Computed values

vdW-DF3-opt2 gives Cu₂BiInSe₄ [I-42m] a unit-cell volume (Z = 2) of 419.5 Å³.
r²SCAN gives AgIrO₂ [R-3m] a unit-cell volume (hexagonal axes) of 159.6 Å³ and a number of formula units Z of 3.
PBE+U predicts that NaTi₂VF₁₁ [C2/m] has a unit-cell volume (30 atoms) of 402.3 Å³.
optB86b-vdW gives half-Heusler TiPtSn [F-43m] a unit-cell volume (Z = 4) of 237.0 Å³ and a volume per atom of 19.75 Å³.
PBEsol predicts that Ba₂CN₂Br₂ [C2/m] has a unit-cell volume (14 atoms) of 360.8 Å³ and a volume per atom of 25.77 Å³.
MACE-MPA-0 (machine-learned potential) predicts that Hf2GeSiO8 [Pm] has a unit-cell volume of 128.5 Å³ and a number of formula units Z of 1.
MACE-MPA-0 (machine-learned potential) predicts that MgO [F-43m] has a unit-cell volume (8 atoms) of 97.56 Å³.
r²SCAN+rVV10 gives Cs4SeCl2 [I41/amd] a unit-cell volume of 1257 Å³ and a number of atoms in the cell of 28.
r²SCAN+rVV10 gives Cd₄TeSeS₂ [I-42m] a unit-cell volume of 449.0 Å³ and a number of formula units Z of 2.
PBE+D3(BJ) gives P2Se3 [P21/c] a unit-cell volume of 463.0 Å³ and a number of formula units Z of 4.
PBEsol predicts that Cr₄WC₄N [R-3m] has a unit-cell volume (hexagonal axes) of 260.9 Å³, a number of formula units Z of 3 and a volume per atom of 8.698 Å³.
r²SCAN+rVV10 predicts that coronene (C₂₄H₁₂) has a unit-cell volume (Z = 2) of 676.3 Å³.